Computed values

We ran r2SCAN+rVV10 on Ti(0001) on top of YF$_{3}$(001) (remark: this method failed a lab check: a work of adhesion's change between two substrates) and found that its W$_{sep}$ is 1.47 J m-2, its work of adhesion (capped at twice the metal surface energy) is 1.47 J m-2 and its Young's contact angle is 113 °.
We ran r2SCAN+rVV10 on orthorhombic InPO$_{4}$(011) on cubic ZnS(100) and found that its W$_{sep}$ is 1.28 J m-2, its shortest film–substrate distance is 1.95 Å and its interface dipole (ID) is -0.485 eV.
When orthorhombic Ag$_{2}$BaSnS$_{4}$(001) on cubic RbBr(100) is calculated with r2SCAN+rVV10, the W$_{sep}$ is 0.279 J m-2, the shortest film–substrate distance is 3.23 Å and the interface dipole (ID) is 0.689 eV.
We ran r2SCAN+rVV10 on tetragonal ZnSnSb$_{2}$(110) on cubic YPtSb(110) and found that its W$_{sep}$ is 1.64 J m-2, its shortest film–substrate distance is 2.73 Å and its interface dipole (ID) is 0.66 eV.
We ran r2SCAN+rVV10 on cubic VH$_{2}$(111) on tetragonal Cu$_{2}$HgSiTe$_{4}$(001) (remark: this method failed a lab check: work of separation) and found that its W$_{sep}$ is 0.559 J m-2.
When Al(111) on top of YAlO$_{3}$(100) is calculated with r2SCAN+rVV10 (remark: this method failed a lab check: a work of adhesion's change between two substrates), the W$_{sep}$ is 1.17 J m-2, the work of adhesion (capped at twice the metal surface energy) is 1.17 J m-2 and the Young's contact angle is 82 °.
We ran r2SCAN+rVV10 on trigonal PtTe$_{2}$(0001) on rhombohedral Sb$_{2}$TeSe$_{2}$(0001) (remark: this method failed a lab check: work of separation) and found that its W$_{sep}$ is 0.385 J m-2.
We ran r2SCAN+rVV10 on hexagonal NiAs(10$\bar{1}$0) on cubic NiAl(110) and found that its W$_{sep}$ is 1.87 J m-2, its shortest film–substrate distance is 2.35 Å and its Φ(NiAs) − Φ(NiAl) is 0.0471 eV.
We ran r2SCAN+rVV10 on tetragonal Ti$_{3}$Ge(100) on orthorhombic MgSiN$_{2}$(010) (remark: this method failed a lab check: work of separation) and found that its W$_{sep}$ is 2.84 J m-2.
When tetragonal Sn(110) on hexagonal CaAgAs(10$\bar{1}$0) is calculated with r2SCAN+rVV10 (remark: this method failed a lab check: work of separation), the W$_{sep}$ is 1.49 J m-2.
When P63/mmc Zr(10-10) on P42/mnm RuO2(110), fit 3 is calculated with r2SCAN+rVV10, the W$_{sep}$ is 5.99 J m-2, the shortest film–substrate distance is 2.04 Å and the Φ(Zr) − Φ(RuO$_{2}$) is -1.65 eV.
We ran r2SCAN+rVV10 on P-1 HfZrO4(101) [baddeleyite (-101)] on I-42d CaGeN2(100) and found that its W$_{sep}$ is 2.76 J m-2, its shortest film–substrate distance is 1.83 Å and its interface dipole (ID) is -0.66 eV.
We ran r2SCAN+rVV10 on cubic DyH$_{2}$(111) on cubic CoSi$_{2}$(111) and found that its W$_{sep}$ is 3.00 J m-2, its shortest film–substrate distance is 2.94 Å and its Φ(DyH$_{2}$) − Φ(CoSi$_{2}$) is -2.35 eV.
We ran r2SCAN+rVV10 on orthorhombic SnS(100) on monoclinic Ba$_{2}$Bi$_{2}$O$_{5}$(10$\bar{1}$) and found that its W$_{sep}$ is 0.555 J m-2, its shortest film–substrate distance is 2.18 Å and its interface dipole (ID) is 1.87 eV.
When tetragonal In(110) on hexagonal CrSb(10$\bar{1}$0) is calculated with r2SCAN+rVV10, the W$_{sep}$ is 1.43 J m-2, the shortest film–substrate distance is 2.79 Å and the Φ(In) − Φ(CrSb) is -0.875 eV.
When Pm-3m NiAl(110) on Pm-3m NbRh3(100) is calculated with r2SCAN+rVV10, the W$_{sep}$ is 4.26 J m-2, the shortest film–substrate distance is 2.45 Å and the Φ(NiAl) − Φ(NbRh$_{3}$) is 0.197 eV.